Computed values

AlTa3 in Pm-3n, no. 223 | DFT-r2SCAN | root mean square Fermi velocity 3.21 10⁵ m/s | Drude plasma frequency for E ∥ a 4.60 eV | ħω_p,b 4.60 eV | unscreened plasma frequency along c 4.60 eV
In2GeTe6 in C2/c | r2SCAN+rVV10 | ΔE_f -0.15 eV atom⁻¹
PaCuTlTe4 in P21/m, no. 11 | r2SCAN+rVV10 | density of states at the Fermi level with spin-orbit coupling 0.29 per eV per atom
half-Heusler FeNbSb | DFT-r2SCAN | B_0 179 GPa